First-principles data

Mg2Pt4ZnSi3 (P-4m2) by DFT-r2SCAN -> reflectance at 450 nm 55 %, reflectance at 550 nm 60 %, reflectance at 633 nm 62 %, reflectance at 650 nm 62 %
Ca8Rh3Pt2 (Cmmm) by DFT-r2SCAN -> reflectance at 450 nm 44 %, reflectance at 550 nm 55 %, reflectance at 633 nm 56 %, reflectance at 650 nm 57 %
SrNiGe (P213) by DFT-r2SCAN -> reflectance at 450 nm 51 %, reflectance at 550 nm 55 %, reflectance at 633 nm 55 %, reflectance at 650 nm 54 %
CaMgPtSn (No. 38) by DFT-r2SCAN -> reflectance at 450 nm 47 %, reflectance at 550 nm 48 %, reflectance at 633 nm 51 %, reflectance at 650 nm 51 %